According to DFT (r2SCAN), tetragonal ScPd₂In₄ (space group #123) has a cell volume V (7 atoms) of 142.9 Å³ and a volume per atom of 20.42 Å³.
At the r2SCAN+rVV10 level, trigonal FeHfI₆ (space group #163) shows a cell volume (Z = 2) of 583.4 Å³ and a volume per atom of 36.46 Å³.